Computed values

Q: What does r²SCAN give for RbLaO2 (R-3m)?
A: The unit cell volume (hexagonal axes, Z = 3) is 237.2 Å³ and the volume per atom is 19.77 Å³.

Q: What does GGA-PBEsol give for ordered Hf0.5Zr0.5B2 (P6/mmm, No. 191)?
A: The unit cell volume (6 atoms) is 59.45 Å³.

Task: estimate the HSE result for CuGaMg2O16W4 (P2/c, No. 13).
Answer: unit cell volume 523.2 Å³ and number of atoms in the cell 48

Task: estimate the PBE+D3(BJ) result for CuO2Sn (P4mm, No. 99).
Answer: unit cell volume (4 atoms) 62.22 Å³ and volume per atom 15.55 Å³

Q: What does PET-MAD-S 1.6 (machine-learned potential) give for Fr2BaCl4 (I4/mmm)?
A: The unit cell volume (Z = 2) is 637.2 Å³ and the volume per atom is 45.52 Å³.

Task: estimate the GGA-PBEsol result for GeSiSn (Imma, No. 74).
Answer: unit cell volume 305.2 Å³ and number of atoms in the cell 12

Task: estimate the GGA-PBE result for MoNTa (P3m1, No. 156).
Answer: unit cell volume (Z = 1) 39.14 Å³

Q: What does r²SCAN give for Sc2InS (R3m)?
A: The unit cell volume (hexagonal axes) is 252.9 Å³ and the number of atoms in the cell is 12.

Q: What does r2SCAN+U give for Ca2CuNi2O12V3 (P2_1/c, No. 14)?
A: The unit cell volume (80 atoms) is 1002 Å³.

Q: What does GGA-PBE give for cubic BaSnO3 (Pm-3m)?
A: The unit cell volume is 73.49 Å³, the number of formula units Z is 1 and the volume per atom is 14.70 Å³.

Task: estimate the r²SCAN result for Rh7Zn (Fm-3m).
Answer: unit cell volume (Z = 4) 437.1 Å³

Task: estimate the GGA-PBE result for Ni.
Answer: unit cell volume (4 atoms) 43.50 Å³ and volume per atom 10.87 Å³

Q: What does r²SCAN give for MgO8V3 (P1, No. 1)?
A: The unit cell volume (Z = 1) is 137.5 Å³.

Task: estimate the SevenNet-l3i5 (machine-learned potential) result for B3CPd8 (P422, No. 89).
Answer: unit cell volume 144.8 Å³, number of formula units Z 1 and volume per atom 12.07 Å³

Q: What does rVV10 give for ZnSiN2 (P-6m2)?
A: The unit cell volume is 49.19 Å³ and the number of atoms in the cell is 4.

Q: What does r2SCAN+rVV10 give for Bi2IInSe4 (R3m, No. 160)?
A: The unit cell volume (hexagonal axes) is 753.8 Å³, the number of formula units Z is 3 and the volume per atom is 31.41 Å³.

Q: What does GGA-PBE give for body-centered cubic Na?
A: The unit cell volume (2 atoms) is 74.01 Å³.

Task: estimate the HSE06+D3 result for Li3LaBi2 (P-3m1).
Answer: unit cell volume 134.0 Å³, number of formula units Z 1 and volume per atom 22.34 Å³

Task: estimate the r²SCAN result for YCuMg3S5 (P3m1).
Answer: unit cell volume (Z = 1) 189.3 Å³

Task: estimate the r²SCAN result for C14 Laves phase Tc2Zr.
Answer: unit cell volume (12 atoms) 204.0 Å³

Task: estimate the PBE+D3 result for triclinic P4Ru.
Answer: unit cell volume 229.2 Å³ and number of atoms in the cell 15

Task: estimate the r2SCAN+rVV10 result for wurtzite ZnO (P63mc).
Answer: unit cell volume (4 atoms) 46.82 Å³

Q: What does r²SCAN give for C6Cs2K4Pd3 (P31m, No. 157)?
A: The unit cell volume (Z = 1) is 388.4 Å³.

Q: What does HSE give for As2Mo (Cmc2_1, No. 36)?
A: The unit cell volume is 200.1 Å³ and the number of formula units Z is 4.

Q: What does HSE12 give for AlCZr2 (R3m, No. 160)?
A: The unit cell volume (hexagonal axes, 12 atoms) is 206.3 Å³.

Q: What does MACE-MPA-0 (machine-learned potential) give for Ga2AlAs3 (P3m1)?
A: The unit cell volume is 141.3 Å³ and the number of formula units Z is 1.

Q: What does GGA-PBE give for normal spinel Mg2O4Sn?
A: The unit cell volume (56 atoms) is 650.9 Å³.

Task: estimate the r2SCAN+SOC result for BaBiBrCd (R-3m, No. 166).
Answer: unit cell volume (hexagonal axes) 871.9 Å³ and number of formula units Z 6

Task: estimate the r²SCAN result for CoHgS2 (P6_3/mmc, No. 194).
Answer: unit cell volume (8 atoms) 146.9 Å³

Task: estimate the r2SCAN+rVV10 result for AsLa4Sb2Se (P2/m, No. 10).
Answer: unit cell volume 253.7 Å³, number of atoms in the cell 8 and volume per atom 31.71 Å³

Task: estimate the r2SCAN+rVV10 result for NaSb2Te2 (R-3m).
Answer: unit cell volume (hexagonal axes) 921.3 Å³, number of atoms in the cell 30 and volume per atom 30.71 Å³

Q: What does r²SCAN give for Y2FeTe4 (R-3m)?
A: The unit cell volume (hexagonal axes) is 670.7 Å³ and the number of formula units Z is 3.